With r2SCAN, we obtain for a neutral V_C center in Sr(SCN)₂ (No. 15) (C-rich limit) an unrelaxed defect formation energy of 6.06 eV and a change in total magnetic moment of 2 μ_B.
Calculations on a neutral V_Cu center in LaCuSe₂ (No. 14) (Cu-rich limit) with r2SCAN yield an unrelaxed defect formation energy of 0.45 eV.
Calculations on a neutral V_O center in Sr₅Ir₃O₁₂ (No. 189) (3f position, fractional coordinates 0.79, 0, 0, O-rich chemical potential) with r2SCAN yield an unrelaxed defect formation energy of 3.81 eV and a change in total magnetic moment of 0.3 μ_B.
Calculations on a neutral V_Co center in Sc₃Co₂Ge₃ (No. 63) (Co-rich limit) with r2SCAN yield an unrelaxed defect formation energy of 1.17 eV and a change in total magnetic moment of 1.3 μ_B.
With r2SCAN, we obtain for a neutral B vacancy in LiBC (P63/mmc) (B-rich) an unrelaxed defect formation energy of 6.05 eV and a change in total magnetic moment of 1 μ_B.
With r2SCAN, we obtain for a neutral V_Nb center in ordered LiTa₀.₂₅Nb₀.₇₅O₃ (No. 146) (lattice site 3a (0 0 0.86), μ_Nb at the Nb-rich limit) an unrelaxed defect formation energy of 19.65 eV and a change in total magnetic moment of 1 μ_B.
Calculations on a neutral V_Ta center in Ta₃Al₂C (No. 213) (Ta-rich limit) with r2SCAN yield an unrelaxed defect formation energy of 4.03 eV and a change in total magnetic moment of 0.0 μ_B.
With r2SCAN, we obtain for a neutral V_Ca center in Ca₂AuZn₇ (No. 115) (Ca-rich limit) an unrelaxed defect formation energy of 3.17 eV.